Simulation summary

silver form of boron-substituted laumontite-type silica with 4 Ge
functional: r2SCAN-D4
CO binding energy (BE): 27.7 kJ/mol
CO2 binding energy (BE): 45.2 kJ/mol
theoretical density: 2.79 g/cm³
pore limiting diameter: 2.6 angstrom